First-principles data

Formula & Space group & Functional & Ga 4p orbital occupancy per atom & Centre of gravity of the occupied Ga 4p states with respect to the Fermi energy [eV] & Ge 4s orbital occupancy per atom & Centre of gravity of the occupied Ge 4s states with respect to the Fermi energy [eV] & Ge 4p orbital occupancy per atom & Centre of gravity of the occupied Ge 4p states with respect to the Fermi energy [eV] \\
\hline
YbGa4Ge2 & I4cm & r²SCAN & 2.0 & -3.90 & 1.3 & -8.51 & 2.5 & -3.57 \\